With r²SCAN+rVV10, we obtain for Y2MnTe4 (Fd-3m, #227) a minimum Mn–Te interatomic distance of 2.73 Å and a minimum Y–Te interatomic distance of 3.07 Å. With DFT-r2SCAN, we obtain for MnIr3 (I4/mmm, #139) a nearest-neighbour Ir–Ir distance of 2.69 Å and a minimum Mn–Ir interatomic distance of 2.69 Å. Calculations on CeAg2S3 (Cmmm, #65) with DFT-r2SCAN yield a minimum Ag–S interatomic distance of 2.58 Å and a minimum Ce–S interatomic distance of 2.75 Å. With DFT-r2SCAN, we obtain for KHfO(AsO4) (C2/c) a minimum As–O interatomic distance of 1.69 Å, a minimum Hf–O interatomic distance of 1.99 Å and a minimum K–O interatomic distance of 2.51 Å. Calculations on BaPdP (P2_1/c, #14) with r²SCAN+rVV10 yield a minimum Pd–P interatomic distance of 2.29 Å and a minimum Ba–Pd interatomic distance of 3.29 Å. With DFT-r2SCAN, we obtain for HfCo2P2 (I4/mmm, #139) a minimum Co–P interatomic distance of 2.19 Å and a minimum Hf–P interatomic distance of 2.83 Å. Calculations on Sc2Fe2GeSiC (Cm, #8) with DFT-r2SCAN yield a minimum Fe–C interatomic distance of 1.83 Å, a minimum Fe–Si interatomic distance of 2.32 Å, a minimum Sc–C interatomic distance of 2.38 Å and a minimum Fe–Ge interatomic distance of 2.39 Å. With DFT-r2SCAN, we obtain for Y2Ni2Al (Cmmm) a nearest-neighbour Ni–Ni distance of 2.42 Å, a minimum Ni–Al interatomic distance of 2.66 Å and a minimum Y–Ni interatomic distance of 2.80 Å.